Calculated properties

cubic BiAuBa2 (Fm-3m) by r²SCAN+rVV10 -> avg. Bader charge (Ba) 1.28 e, avg. Bader charge (Au) -1.03 e, avg. Bader charge (Bi) -1.52 e
Rb2Mn2S3O12 langbeinite by r²SCAN+U -> avg. Bader charge (Rb) 0.91 e, avg. Bader charge (Mn) 1.66 e, avg. Bader charge (S) 4.09 e, avg. Bader charge (O) -1.45 e
monoclinic C10H10FeN12O2 (P2_1/c) by r²SCAN+rVV10 -> avg. Bader charge (Fe) 1.35 e, avg. Bader charge (C) 0.65 e, avg. Bader charge (O) -1.22 e, avg. Bader charge (N) -0.72 e, avg. Bader charge (H) 0.33 e
rhombohedral Sc3Se2 (R-3m) by DFT (r2SCAN) -> avg. Bader charge (Sc) 1.03 e, avg. Bader charge (Se) -1.55 e
rhombohedral ZnAu4Sc2Y (R-3m) by DFT (r2SCAN) -> avg. Bader charge (Y) 1.80 e, avg. Bader charge (Sc) 1.65 e, avg. Bader charge (Au) -1.36 e, avg. Bader charge (Zn) 0.34 e
V4FeRu3 (Pmmm) by DFT (r2SCAN) -> avg. Bader charge (V) 1.02 e, avg. Bader charge (Fe) -0.48 e, avg. Bader charge (Ru) -1.21 e
monoclinic MnRaCl5 (Cc) by r²SCAN+U+rVV10 -> avg. Bader charge (Ra) 1.69 e, avg. Bader charge (Mn) 1.58 e, avg. Bader charge (Cl) -0.66 e
Ti3GaC (Cmmm) by DFT (r2SCAN) -> avg. Bader charge (Ti) 1.24 e, avg. Bader charge (Ga) -1.45 e, avg. Bader charge (C) -2.27 e